formula  space group  case  functional  remark  result
hexagonal CaIrO3  P6322  +1.5% biaxial strain in the (0001) plane  DFT-HSE06  doubtful  ΔE vs. the undeformed cell 3.799 meV per atom
tetragonal CaMnSb2  P4/nmm  -1.5% biaxial strain in the (001) plane  SevenNet-l3i5 (machine-learned potential)  -  ΔE vs. the undeformed cell 2.695 meV per atom; mean in-plane stress σ∥ (positive = tensile) -1.170 GPa
monoclinic ordered Mg0.25Cd0.25Zn0.5Te0.25Se0.75  Cm  +0.75% shear strain between [010] and [001]  DFT-PBEsol  -  ΔE vs. the undeformed cell 0.096 meV per atom; τ 0.157 GPa
trigonal ScGe2SbTe5  P3m1  +2% biaxial strain in the (0001) plane, other dimensions held  rev-vdW-DF2  -  ΔE vs. the undeformed cell 6.918 meV per atom; mean in-plane stress σ∥ (positive = tensile) 1.859 GPa
hexagonal Ti2SnN  P63/mmc  +1% biaxial strain in the (0001) plane  PET-MAD-S 1.6 (machine-learned potential)  -  ΔE vs. the undeformed cell 1.845 meV per atom; mean in-plane stress σ∥ (positive = tensile) 2.023 GPa
trigonal PtNiSi  P3m1  +3.6% uniaxial strain along [1-100], other dimensions held  MACE-MPA-0 (machine-learned potential)  -  ΔE vs. the undeformed cell 13.53 meV per atom; uniaxial stress (tension positive) 8.355 GPa
orthorhombic ordered Ga0.5Al0.5As0.5Sb0.5  Pmm2  -2.4% biaxial strain in the (001) plane  DFT-r2SCAN  -  ΔE vs. the undeformed cell 10.10 meV per atom; mean in-plane stress σ∥ (positive = tensile) -2.681 GPa
Nb8Au  I4/mmm  +2% biaxial strain in the (001) plane, other dimensions held  GFN1-xTB (tight binding)  -  ΔE vs. the undeformed cell 10.53 meV per atom; mean in-plane stress σ∥ (positive = tensile) 3.984 GPa
tetragonal CuGaSnSe4  I-4  +2% biaxial strain in the (001) plane, other dimensions held  PET-OMat-S (machine-learned potential)  -  ΔE vs. the undeformed cell 4.064 meV per atom; mean in-plane stress σ∥ (positive = tensile) 1.202 GPa
Sc2CoAs  Amm2  +1.2% biaxial strain in the (010) plane  MACE-MPA-0 (machine-learned potential)  -  ΔE vs. the undeformed cell 2.598 meV per atom; mean in-plane stress σ∥ (positive = tensile) 1.973 GPa
R-phase NiTi  P-3  +1.12% shear strain between [0001] and [1-100]  PET-OMAD-S (machine-learned potential)  -  ΔE vs. the undeformed cell 0.167 meV per atom; τ 0.353 GPa
triclinic Cd4Zn2Se2Te3S  P1  +2% biaxial strain in the (100) plane  DFT-PBEsol  -  ΔE vs. the undeformed cell 6.204 meV per atom; mean in-plane stress σ∥ (positive = tensile) 1.727 GPa
cubic KTaO3  -  +2.25% shear strain between [110] and [001]  PET-OMAD-S (machine-learned potential)  -  ΔE vs. the undeformed cell 1.853 meV per atom; τ 2.093 GPa
hexagonal Co5Al  P-62m  -1% biaxial strain in the (0001) plane  DFT-PBEsol  -  ΔE vs. the undeformed cell 3.319 meV per atom; mean in-plane stress σ∥ (positive = tensile) -4.831 GPa
rhombohedral Ba3NiO4  R-3c  +1% biaxial strain in the (0001) plane  PET-OMat-S (machine-learned potential)  -  ΔE vs. the undeformed cell 1.594 meV per atom; mean in-plane stress σ∥ (positive = tensile) 1.309 GPa
orthorhombic SnSi2O6  C222  +2.4% biaxial strain in the (001) plane, other dimensions held  rigid-ion Morse (force field)  -  ΔE vs. the undeformed cell 12.97 meV per atom; mean in-plane stress σ∥ (positive = tensile) 4.968 GPa
hexagonal CePt2Zn3  P6/mmm  -3% biaxial strain in the (0001) plane  DFT-r2SCAN  doubtful  ΔE vs. the undeformed cell 18.01 meV per atom; mean in-plane stress σ∥ (positive = tensile) -5.742 GPa
21H-SiC  P3m1  +3% biaxial strain in the (0001) plane, other dimensions held  DFT-r2SCAN  -  ΔE vs. the undeformed cell 34.15 meV per atom; mean in-plane stress σ∥ (positive = tensile) 16.51 GPa
pseudobrookite-type Al2TiO5  -  -1.2% biaxial strain in the (001) plane  rigid-ion Morse (force field)  doubtful: it relaxed to a cell whose proportions differ from the given one's by over 8%  ΔE vs. the undeformed cell 3.785 meV per atom; mean in-plane stress σ∥ (positive = tensile) -5.015 GPa
gamma-TiAl  -  +1.5% uniaxial strain along [110]  MACE-MPA-0 (machine-learned potential)  -  ΔE vs. the undeformed cell 1.222 meV per atom; uniaxial stress (tension positive) 1.635 GPa
tetragonal AgHg2GaTe4  I-42m  +1.2% biaxial strain in the (001) plane  BEEF-vdW  -  ΔE vs. the undeformed cell 0.960 meV per atom; mean in-plane stress σ∥ (positive = tensile) 0.374 GPa
ilmenite MgTiO3  -  -4.5% uniaxial strain along [0001], other dimensions held  DFT-PBEsol  -  ΔE vs. the undeformed cell 18.37 meV per atom; uniaxial stress (tension positive) -12.98 GPa
rhombohedral ordered InAs0.4Sb0.6  R3m  +0.75% biaxial strain in the (11-20) plane  r²SCAN+D4  -  ΔE vs. the undeformed cell 0.977 meV per atom; mean in-plane stress σ∥ (positive = tensile) 0.674 GPa
hexagonal Y6CoBiSb  P-6  +2% biaxial strain in the (10-10) plane  DFT-PBEsol  -  ΔE vs. the undeformed cell 6.387 meV per atom; mean in-plane stress σ∥ (positive = tensile) 1.893 GPa